Calculated properties

Crystal  Space group  Theory  Remark  Result
Al2 C2 Cr1 Nb3  No. 156  PET-OMat-S (machine-learned potential)  -  cell volume (Z = 1) 111.8 Å³
OsFeP2  Pmc21  r2SCAN meta-GGA  -  cell volume 99.28 Å³; number of atoms in the cell 8
Cs2TiWN4  I-4  MS-PBEl  doubtful  cell volume (16 atoms) 333.2 Å³; volume per atom 20.82 Å³
AZTS (Ag2ZnSnS4)  No. 5  WC  -  cell volume (16 atoms) 363.9 Å³
B1 In1 Ti3  No. 221  HSE12  -  cell volume 78.94 Å³; number of atoms in the cell 5; volume per atom 15.79 Å³
Cl1 I1 Mg1 O2 Pb1 Sr1  No. 8  HISS+SOC  -  cell volume (14 atoms) 327.2 Å³
Co2 Cu4 O5  No. 7  r²SCAN+U  -  cell volume (22 atoms) 299.9 Å³; volume per atom 13.63 Å³
Mn1 Os1 Ta2  No. 123  DFT (PBEsol)  -  cell volume 59.27 Å³; number of formula units Z 1
W2Mo2S5Se3  Cm  PBE+D3(BJ)  -  cell volume (24 atoms) 438.2 Å³
Heusler Co2MnSi  No. 225  RPBE  -  cell volume (16 atoms) 182.4 Å³
F1 Te1 Y1  No. 12  DFT (PBEsol)  -  cell volume 283.6 Å³; number of atoms in the cell 12
Ag3 Cs1 Nd2 Te5  No. 63  r²SCAN+rVV10  -  cell volume 1403 Å³; number of atoms in the cell 44; volume per atom 31.89 Å³
Mo1 Se8 W2 Zr1  No. 25  r²SCAN+D3(BJ)  -  cell volume 258.3 Å³; number of atoms in the cell 12
Cd2 La1 Zn3  No. 191  r²SCAN-L  -  cell volume 124.3 Å³; number of formula units Z 1
Mg23 Mo8 O48 Ru1  No. 146  HSE06 hybrid DFT  -  cell volume (hexagonal axes) 2501 Å³; number of atoms in the cell 240
Ba1 P2 Th1  No. 166  HSE06 hybrid DFT  -  cell volume (hexagonal axes, 12 atoms) 356.0 Å³
strontium dichloride (SrCl2)  No. 62  TM  -  cell volume 352.0 Å³; number of formula units Z 4
β-cobaltous sulfate  -  r²SCAN+U+rVV10  -  cell volume 269.5 Å³; number of atoms in the cell 24
Br12 Cs4 Sn3  No. 166  r²SCAN+rVV10  -  cell volume (hexagonal axes) 2092 Å³; number of atoms in the cell 57
Mn1 Ni2  No. 71  AM05  not the ground state  cell volume (Z = 2) 62.00 Å³
Cs1 Hf1 O4 Sc1  No. 11  r2SCAN meta-GGA  -  cell volume (Z = 2) 250.6 Å³
Hf3 O1  No. 167  DFT (PBEsol)  -  cell volume (hexagonal axes) 402.2 Å³; number of atoms in the cell 24
Cs1 F6 Ge1 Rb1  No. 149  HSE06 hybrid DFT  -  cell volume 204.3 Å³; number of formula units Z 1
SrMg4O5  C2/m  rigid-ion Morse (force field)  -  cell volume 225.0 Å³; number of formula units Z 2
niobium hemicarbide (Nb2C)  No. 164  DFT (PBEsol)  -  cell volume (Z = 1) 41.26 Å³
BaB4O7  Pnma  r²SCAN+rVV10  -  cell volume (Z = 4) 423.4 Å³
ZrCrFe  Amm2  r2SCAN meta-GGA  -  cell volume 371.8 Å³; number of formula units Z 8; volume per atom 15.49 Å³
C10H8N2  No. 14  r²SCAN+D3(BJ)  -  cell volume (Z = 2) 405.8 Å³
Ir2 Sc1 Si2  No. 139  DFT (PBEsol)  -  cell volume 154.4 Å³; number of formula units Z 2
Mg3 P4 W1  No. 2  r²SCAN+rVV10  -  cell volume (64 atoms) 1178 Å³
Se1 Te5 Ti3  No. 146  rVV10  -  cell volume (hexagonal axes) 733.7 Å³; number of formula units Z 3
RbTlPtF6  P312  r2SCAN meta-GGA  -  cell volume (9 atoms) 187.2 Å³